First-principles data

PaPuBr₆ (space group C2/m) by r2SCAN+rVV10 => Pa local moment 1.29 Bohr magnetons, Pu local moment 5.24 Bohr magnetons
SrAgBiTe3 (space group P21/m) by r2SCAN+rVV10 => E above hull 30 meV atom⁻¹, cohesive energy (E_coh) 3.31 eV/atom, density ρ 6.74 g/cm^3, SOC-corrected formation energy -0.737 eV/atom
SrAgScTe₃ (space group P2₁/m) by r2SCAN+rVV10 => calculated minimum vertical band gap in the presence of SOC 0.52 eV
LaMnSbO6 (space group P312) by DFT-PBEsol => K_0 148 GPa
Zn₂Ge₃O₈ (100) surface (space group P4₃32), half a plane of Zn termination above Ge₃O₈, 2 Zn, Ge₃O₈, 2 Zn, Ge₃O₈, 2 Zn and Ge₃O₈ by DFT-r2SCAN => position of filled surface states above the valence band edge 0.70 eV, isotropic part of the surface stress tensor (positive for tension) 0.2 N/m
UAgGa (space group P6₃/mmc) by WC => magnetic moment 0.93 μB per atom
Th3P4-type Zr₃N₄ by DFT-r2SCAN (remark: signs depend on the cell's orientation) => electronic EO coefficient r41^el -0.13 pm/V
W4Ru2CoCu (space group Amm2) by DFT-PBEsol => volume 13.9 Å³ per atom